Compound & Symmetry & Functional & Unit-cell volume (16 atoms) [Å³] & Volume per atom [Å³] \\
\hline
lutetium indium gallium nitride Lu₂InGaN₄ & Amm2, no. 38 & optB88-vdW & 247.6 & 15.47 \\